Simulation summary

monoclinic RbNaTiO3 in C2/c, monoclinic, (101)-oriented surface, terminated by O over RbNaTiO by r2SCAN => energy of occupied surface states above the valence band maximum 0.43 eV, mean in-plane tensile surface stress 0.9 N/m
monoclinic BaNi2S4 in P2_1/m, monoclinic, (010)-oriented surface, terminated by a half-occupied layer of NiS2 over BaNiS2 by r2SCAN => energy of occupied surface states above the valence band maximum 0.19 eV, surface LUMO depth below the bulk conduction band minimum 0.38 eV, mean in-plane tensile surface stress -0.1 N/m
CsSmSiS4 in P212121, (011) surface, ending in half a plane of S over half a plane of Sm, S, Si, half a plane of S and S by r2SCAN+rVV10 (remark: 4f levels left out) => energy of occupied surface states above the valence band maximum 0.28 eV, mean in-plane tensile surface stress 0.1 N/m
hexagonal GdCuO2 in P6_3/mmc, hexagonal, (10-10)-oriented surface, terminated by CuO2 over 2 Gd by r2SCAN => energy of occupied surface states above the valence band maximum 0.39 eV, surface LUMO depth below the bulk conduction band minimum 0.17 eV, mean in-plane tensile surface stress 0.3 N/m
hexagonal CaMg2(SO4)3 in P6_3/m, hexagonal, (11-20)-oriented surface, terminated by 2 O over 2 O, S and 2 S by r2SCAN => energy of occupied surface states above the valence band maximum 1.31 eV, mean in-plane tensile surface stress 0.0 N/m
trigonal disodium hexafluorotitanate in P321, trigonal, (10-10)-oriented surface, terminated by F over F by r2SCAN => energy of occupied surface states above the valence band maximum 0.50 eV, mean in-plane tensile surface stress -0.3 N/m
vacancy-ordered double perovskite rubidium hexachloropalladate(IV), (331)-oriented surface, terminated by 2 Cl over RbCl by r2SCAN+rVV10 => energy of occupied surface states above the valence band maximum 0.23 eV, mean in-plane tensile surface stress 0.0 N/m
monoclinic barium monofluorophosphate in P2_1/c, monoclinic, (100)-oriented surface, terminated by Ba over O by r2SCAN => energy of occupied surface states above the valence band maximum 0.13 eV, mean in-plane tensile surface stress -0.4 N/m
tetragonal Ag2ZnSiO4 in I-4, tetragonal, (100)-oriented surface, terminated by O over O and Ag2ZnSi by r2SCAN => energy of occupied surface states above the valence band maximum 0.20 eV, mean in-plane tensile surface stress 0.4 N/m
orthorhombic Ca2TaN3 in Cmc2_1, orthorhombic, (110)-oriented surface, terminated by N over CaTaN by r2SCAN => energy of occupied surface states above the valence band maximum 0.22 eV, surface LUMO depth below the bulk conduction band minimum 1.66 eV, mean in-plane tensile surface stress 1.6 N/m
rhombohedral zinc orthosilicate in R-3, rhombohedral, (21-31)-oriented surface, terminated by Zn over Zn and 3 O by r2SCAN => energy of occupied surface states above the valence band maximum 0.63 eV, mean in-plane tensile surface stress -0.2 N/m
orthorhombic diyttrium triselenide in Fddd, orthorhombic, (010)-oriented surface, terminated by Y2Se3 over Y2Se3 by r2SCAN+rVV10 => energy of occupied surface states above the valence band maximum 0.14 eV, mean in-plane tensile surface stress 0.7 N/m
PbCrO(BO3) in Pnma, (101) surface, ending in O over B, Pb, 2 O, Pb and O by r2SCAN+U => energy of occupied surface states above the valence band maximum 0.57 eV, surface LUMO depth below the bulk conduction band minimum 0.95 eV, mean in-plane tensile surface stress 0.6 N/m
tetragonal SrMgAsF in P4/nmm, tetragonal, (101)-oriented surface, terminated by Sr over MgF by r2SCAN => energy of occupied surface states above the valence band maximum 0.23 eV, mean in-plane tensile surface stress 0.3 N/m
orthorhombic LiB13C2 in Imma, orthorhombic, (010)-oriented surface, terminated by a half-occupied layer of LiB over B by r2SCAN => energy of occupied surface states above the valence band maximum 1.60 eV, surface LUMO depth below the bulk conduction band minimum 0.93 eV, mean in-plane tensile surface stress 1.0 N/m
orthorhombic AgCrF7 in Pnma, orthorhombic, (001)-oriented surface, terminated by 2 F (out of CrF2) over F, Cr (out of CrF2), F, 2 F, F, Ag, Ag, F, 2 F, F, CrF2, F, F and CrF2 by r2SCAN => energy of occupied surface states above the valence band maximum 0.26 eV, surface LUMO depth below the bulk conduction band minimum 0.23 eV, mean in-plane tensile surface stress 0.1 N/m